| crystal | symmetry | method | result |
|---|---|---|---|
| matlockite-type strontium fluorochloride | - | DFT-r2SCAN | electron Fröhlich parameter αe 3.55; polaronic binding energy of a conduction electron 133 meV; e⁻ polaron eff. mass 1.3 m₀; Frohlich coupling strength for holes 9.52; mean polar LO phonon energy 36 meV |
| SrCu₂O₂ | I4₁/amd | DFT-r2SCAN | electron Fröhlich parameter αe 1.37; polaronic binding energy of a conduction electron 43 meV; e⁻ polaron eff. mass 0.47 m₀; Frohlich coupling strength for holes 2.62; hole polaron binding energy 85 meV |
| potassium plumbate (K₂PbO₃) | Cmc2₁ | DFT-r2SCAN | electron Fröhlich parameter αe 2.25; polaronic binding energy of a conduction electron 103 meV; e⁻ polaron eff. mass 0.79 m₀; Frohlich coupling strength for holes 9.41; mean polar LO phonon energy 45 meV |
| Ba₃CaPdO₆ | R3̄c | DFT-r2SCAN | electron Fröhlich parameter αe 4.89; polaronic binding energy of a conduction electron 246 meV; Frohlich coupling strength for holes 3.71; hole polaron binding energy 183 meV; polaron mass for holes 5.3 m₀ |
| orthorhombic CsAgCl₂ | - | r²SCAN+rVV10 and r²SCAN | electron Fröhlich parameter αe 3.02; polaronic binding energy of a conduction electron 61 meV; e⁻ polaron eff. mass 0.76 m₀; Frohlich coupling strength for holes 7.22; mean polar LO phonon energy 19 meV |
| Ba₂BiScO₆ | Fm3̄m | DFT-r2SCAN | electron Fröhlich parameter αe 2.05; polaronic binding energy of a conduction electron 125 meV; e⁻ polaron eff. mass 0.81 m₀; Frohlich coupling strength for holes 3.66; hole polaron binding energy 228 meV; polaron mass for holes 4.5 m₀ |
| 4H-tin diselenide | P6₃mc | r²SCAN+rVV10 and r²SCAN | electron Fröhlich parameter αe 0.579; polaronic binding energy of a conduction electron 15 meV; e⁻ polaron eff. mass 0.33 m₀; mean polar LO phonon energy 25 meV |
| Ca₃Ag₂F₈ | P2/m | DFT-r2SCAN | electron Fröhlich parameter αe 5.69; Frohlich coupling strength for holes 21.2; mean polar LO phonon energy 41 meV |
| Ca₃In₂As₄ | Pnnm | r²SCAN+rVV10 and r²SCAN | electron Fröhlich parameter αe 0.336; polaronic binding energy of a conduction electron 8.4 meV; e⁻ polaron eff. mass 0.11 m₀; Frohlich coupling strength for holes 0.503; hole polaron binding energy 13 meV; mean polar LO phonon energy 25 meV |
| Ba2ScInS5 | Cmc21 | r²SCAN+rVV10 and r²SCAN | electron Fröhlich parameter αe 1.82; polaronic binding energy of a conduction electron 61 meV; e⁻ polaron eff. mass 0.86 m₀; Frohlich coupling strength for holes 2.70; hole polaron binding energy 93 meV |
| lithium nitrate (LiNO₃) | R3̄c | DFT-r2SCAN | electron Fröhlich parameter αe 7.65; Frohlich coupling strength for holes 11.4; mean polar LO phonon energy 66 meV |
| SrGaAlTe₄ | P4/nbm | r²SCAN+rVV10 and r²SCAN | electron Fröhlich parameter αe 0.619; polaronic binding energy of a conduction electron 14 meV; e⁻ polaron eff. mass 0.29 m₀; mean polar LO phonon energy 22 meV |